Simulation summary

r2SCAN meta-GGA predicts that the Hf-Au compound HfAu₄ (space group I4/m, tetragonal) has a CIE L* of 80, an a* (CIELAB colour) of 2, a CIELAB b* (+ yellow, − blue) of 5 and a C*ab of 5.
r2SCAN meta-GGA predicts that the La-Ni-Al compound LaNi₂Al (space group P6₃/mmc, hexagonal) has a CIE L* of 79, an a* (CIELAB colour) of 1, a CIELAB b* (+ yellow, − blue) of 4 and a C*ab of 4.
r2SCAN meta-GGA predicts that Pd₅B (palladium boride) (space group Cm, monoclinic) has a CIE L* of 83, an a* (CIELAB colour) of 0.00, a CIELAB b* (+ yellow, − blue) of 4 and a C*ab of 4.
r2SCAN meta-GGA predicts that the Ta-Au-Zn compound TaAu₃Zn₂ (space group P4/mmm, tetragonal) has a CIE L* of 77, an a* (CIELAB colour) of 6, a CIELAB b* (+ yellow, − blue) of 5 and a C*ab of 8.
r2SCAN meta-GGA gives the Zr-Pt-Al compound ZrPt₅Al (space group P4/mmm, tetragonal) a CIE L* of 82, an a* (CIELAB colour) of 2, a CIELAB b* (+ yellow, − blue) of -3 and a C*ab of 3.
r2SCAN meta-GGA gives the La-Rh-Cu-Ga compound LaRhCuGa₂ (space group I4̄m2, tetragonal) a CIE L* of 76, an a* (CIELAB colour) of 4, a CIELAB b* (+ yellow, − blue) of 7 and a C*ab of 8.
r2SCAN meta-GGA predicts that ordered W₀.₅Mo₀.₅B (space group Pmc2₁, orthorhombic) has a CIE L* of 82, an a* (CIELAB colour) of 1, a CIELAB b* (+ yellow, − blue) of 5 and a C*ab of 5.
r2SCAN meta-GGA gives InMn₄C₂As (space group P6̄m2, hexagonal) a CIE L* of 78, an a* (CIELAB colour) of 2, a CIELAB b* (+ yellow, − blue) of 1 and a C*ab of 2.
r2SCAN meta-GGA gives the Sr-Cu-Zn compound Sr₃Cu₄Zn₂ (space group C2/m, monoclinic) a CIE L* of 86, an a* (CIELAB colour) of -2, a CIELAB b* (+ yellow, − blue) of 10 and a C*ab of 10.
r2SCAN meta-GGA predicts that the Pd-Bi compound Pd₂Bi (space group Cmcm, orthorhombic) has a CIE L* of 83, an a* (CIELAB colour) of -3, a CIELAB b* (+ yellow, − blue) of 3 and a C*ab of 4.
r2SCAN meta-GGA predicts that La₂Rh₃ZnGe₄ (lanthanum rhodium zinc germanide) (space group P4̄m2, tetragonal) has a CIE L* of 74, an a* (CIELAB colour) of 2, a CIELAB b* (+ yellow, − blue) of 5 and a C*ab of 6.
r2SCAN meta-GGA predicts that orthorhombic molybdenum nickel boride has a CIE L* of 79, an a* (CIELAB colour) of 0.00, a CIELAB b* (+ yellow, − blue) of 3 and a C*ab of 3.
r2SCAN meta-GGA gives the Y-In-Al compound Y₆In₅Al (space group Cmmm, orthorhombic) a CIE L* of 82, an a* (CIELAB colour) of 1, a CIELAB b* (+ yellow, − blue) of -2 and a C*ab of 2.
r2SCAN meta-GGA predicts that the Sc-Pd-Pt compound Sc₆Pd₅Pt (space group Immm, orthorhombic) has a CIE L* of 72, an a* (CIELAB colour) of 7, a CIELAB b* (+ yellow, − blue) of 29 and a C*ab of 30.
r2SCAN meta-GGA gives YTh3P4 (space group Pm-3m) a CIE L* of 55, an a* (CIELAB colour) of -3, a CIELAB b* (+ yellow, − blue) of -10 and a C*ab of 10.
r2SCAN meta-GGA gives the Ca-Mg-Rh compound CaMg₂Rh (space group Pnma, orthorhombic) a CIE L* of 81, an a* (CIELAB colour) of -1, a CIELAB b* (+ yellow, − blue) of 3 and a C*ab of 3.
r2SCAN meta-GGA gives ScMn₃Si₂ (scandium manganese silicide) (space group P6/mmm, hexagonal) a CIE L* of 77, an a* (CIELAB colour) of -1, a CIELAB b* (+ yellow, − blue) of 3 and a C*ab of 3.
r2SCAN meta-GGA gives the Cu-Al compound Cu₃Al (space group P6₃/mmc, hexagonal) a CIE L* of 85, an a* (CIELAB colour) of 5, a CIELAB b* (+ yellow, − blue) of 27 and a C*ab of 27.
r2SCAN meta-GGA gives Ba₂Pd₄SnAs₃ (barium palladium tin arsenide) (space group P4̄m2, tetragonal) a CIE L* of 75, an a* (CIELAB colour) of 4, a CIELAB b* (+ yellow, − blue) of 32 and a C*ab of 32.
r2SCAN meta-GGA gives the Ca-Rh-Al compound CaRh₂Al₉ (space group I4₁/amd, tetragonal) a CIE L* of 82, an a* (CIELAB colour) of 0.00, a CIELAB b* (+ yellow, − blue) of 0.00 and a C*ab of 0.00.
r2SCAN meta-GGA predicts that ordered Hf₀.₇₅Zr₀.₂₅Zn (space group P4/mmm, tetragonal) has a CIE L* of 80, an a* (CIELAB colour) of -2, a CIELAB b* (+ yellow, − blue) of 1 and a C*ab of 2.
r2SCAN meta-GGA predicts that YRuSb₂ (yttrium ruthenium antimonide) (space group P4/nmm, tetragonal) has a CIE L* of 78, an a* (CIELAB colour) of 1, a CIELAB b* (+ yellow, − blue) of 5 and a C*ab of 5.
r2SCAN meta-GGA predicts that the Ca-Au-Zn-Al compound CaAuZnAl₂ (space group Imm2, orthorhombic) has a CIE L* of 82, an a* (CIELAB colour) of 2, a CIELAB b* (+ yellow, − blue) of 6 and a C*ab of 6.
r2SCAN meta-GGA gives Sc₆P₃Se₂S (space group C2/m, monoclinic) a CIE L* of 58, an a* (CIELAB colour) of -1, a CIELAB b* (+ yellow, − blue) of -7 and a C*ab of 7.